Within r2SCAN, Mg3Al5 [P63/mmc, No. 194] is found to have a shortest Al–Al distance of 2.60 angstrom and a dNN(Mg–Al) of 2.75 angstrom.

Gd2Ni12P7 [P-6, No. 174] was studied in r2SCAN, where its dNN(Ni–P) equals 2.13 angstrom and its dNN(Gd–P) equals 2.87 angstrom.

Within r2SCAN+rVV10, C13H15CuN3O5 [Pc, No. 7] is found to have a dNN(H–O) of 0.98 angstrom, a dNN(H–C) of 1.08 angstrom, a dNN(C–O) of 1.25 angstrom, a dNN(N–C) of 1.33 angstrom, a shortest C–C distance of 1.39 angstrom and a dNN(Cu–O) of 1.95 angstrom.

Within r2SCAN, BaIn2Ge [Cmcm, No. 63] is found to have a dNN(In–Ge) of 2.70 angstrom and a dNN(Ba–In) of 3.58 angstrom.

Within r2SCAN+rVV10, AgCl3 [R-3m, No. 166] is found to have a shortest Cl–Cl distance of 2.31 angstrom and a dNN(Ag–Cl) of 2.70 angstrom.

Within r2SCAN, Ca11Mg9Zn4 [Cmmm] is found to have a dNN(Ca–Zn) of 3.07 angstrom, a dNN(Mg–Zn) of 3.18 angstrom and a dNN(Ca–Mg) of 3.36 angstrom.

AlV3O6 [C2, No. 5] was studied in r2SCAN+U, where its dNN(Al–O) equals 1.79 angstrom and its dNN(V–O) equals 1.89 angstrom.

Within r2SCAN, Y8Ge5Bi [I-4, No. 82] is found to have a dNN(Y–Ge) of 2.87 angstrom and a dNN(Y–Bi) of 3.08 angstrom.

Sc2NTe [R-3m, No. 166] was studied in r2SCAN, where its dNN(Sc–N) equals 2.33 angstrom and its dNN(Sc–Te) equals 2.92 angstrom.

YbCo(OH)2Cl2 [Pm] was studied in r2SCAN+U+rVV10, where its dNN(O–H) equals 0.96 angstrom, its dNN(Co–O) equals 2.01 angstrom, its dNN(Yb–O) equals 2.25 angstrom and its dNN(H–Cl) equals 2.45 angstrom.

Within r2SCAN+U, Rb3Cu2InF9 [C2/m, No. 12] is found to have a dNN(Cu–F) of 1.98 angstrom, a dNN(In–F) of 2.08 angstrom and a dNN(Rb–F) of 2.86 angstrom.

Within r2SCAN, BiNi2SnO6 [R3, No. 146] is found to have a dNN(Ni–O) of 2.01 angstrom, a dNN(Sn–O) of 2.05 angstrom and a dNN(Bi–O) of 2.22 angstrom.